Computed values

Within r2SCAN meta-GGA, a MgNSc3(110) slab (Pm-3m, no. 221) is found to have a surface energy γ of 1.83 J m⁻².

The (101) surface of CaY2O4 (Pnma) (ending in O (out of YO) over O, Y (out of YO) and Ca) was studied in r2SCAN meta-GGA, where its surface energy γ equals 1.16 J m⁻².